1. film of ScH$_2$ on β-Ga$_2$O$_3$ (010): r²SCAN interface energy -1.32 J/m²
2. Ir$_2$SiZn [P4/mmm]: r²SCAN shear modulus 97 GPa, Young's modulus 255 GPa
3. Au$_3$O$_6$Y [P$\bar{1}$], in the ScAu$_3$O$_6$ lattice: PBEsol calculated band gap 1.09 eV
4. DyMnSn$_2$ [Pbam]: r²SCAN formation energy -0.50 eV per atom
5. C16H23N3O6 [P1]: r2SCAN+rVV10 gap slope with pressure -47.6 meV/GPa, calculated gap slope with log volume 0.63 eV, calculated least direct gap slope with log volume 0.63 eV, hydrostatic bulk modulus 13.3 GPa
6. Ca3Mg [P4/mmm]: r²SCAN nearest neighbours (Ca–Mg) 3.43 Å, nearest neighbours (Ca–Ca) 3.94 Å
7. NbO$_6$RbTe [Imma]: HSE06 calculated band gap 4.08 eV
8. CuAg [P-6m2]: TPSS formation energy 0.14 eV per atom